r²SCAN+SOC gives V3Ge2Sn (space group Imm2) (remark: doubtful; another spin order may be lower) a total magnetic moment of 3.85 μB/formula unit.
r²SCAN+U+rVV10 gives nickel niobate (space group #15) (remark: the magnetic order is undecided) a magnetic moment per formula unit of 2.00 μB.
r²SCAN predicts that Li₄BaCa₂Si₂N₆ (space group #12) has a net moment of 0.00 μB/formula unit.
GGA-PBEsol predicts that niobium rhodium carbide (Nb₂RhC) (space group #166) has a magnetic moment per formula unit of 0.00 μB.
r²SCAN predicts that KTaS3 (space group Pnma) has a magnetic moment per formula unit of 0.00 μB.
r²SCAN gives Be7NiAl8Si8N24 (space group P1) (remark: the magnetic order is undecided) a total spin moment of 2.00 μB per formula unit.
r²SCAN+U predicts that SrNiHf2O6 (space group Pm) has a net moment of 0.00 μB/formula unit.
GGA-PBE predicts that L11 PtCu (space group #166) has a net magnetic moment of 0.00 μB per formula unit.
r²SCAN+U gives RbAgFeF6 (space group Pmmm) a magnetic moment per formula unit of 0.00 μB.
rev-vdW-DF2 gives thorium nitride iodide (space group #129) a magnetic moment of 0.00 μB/formula unit.
GGA-PBEsol gives the Ti-Rh-Co-Tl compound TiRhCoTl (space group #119) a net magnetic moment per formula unit of 0.00 μB.
r²SCAN+rVV10 predicts that Ba₂OClF (space group #67) has a magnetic moment of 0.00 μB per formula unit.
r²SCAN+U predicts that zircon-type gadolinium vanadate has a net magnetic moment of 0.00 μB/formula unit.
GGA-PBEsol gives the Ir-Co-Al compound Ir₂CoAl (space group #156) (remark: another spin order may be lower) a total magnetic moment of 1.07 μB per formula unit.
r²SCAN gives the Ca-Ag compound CaAg₂ (space group #74) a magnetic moment of 0.00 μB/formula unit.
r²SCAN predicts that Fe₄CoSiB₂ (space group #140) has a magnetic moment per formula unit of 10.12 μB.